Simulation summary

- tetragonal CuNiS2 (P-4m2): r²SCAN + spin-orbit coupling orbital moments (spins along c, Ni) 0.075 μB, orbital moments (spins along a, Ni) 0.067 μB
- cubic H6NaRuY (F-43m), vacant H site: HSE06 transition level above valence band (+1/0) 1.89 eV, transition level below conduction band (+1/0) 2.06 eV, transition level above valence band (0/-1) 3.26 eV, transition level below conduction band (0/-1) 0.68 eV